Within r2SCAN+U+rVV10, NaTl3Fe2Cl8 (space group C2) is found to have an average spin moment per Fe atom including induced moments of 4 μ_B.